{"formula": "ZrGe2O6 (11-20) surface", "sg": "P-31m", "xc": "r²SCAN", "γ_surf [J m⁻²]": 1.41}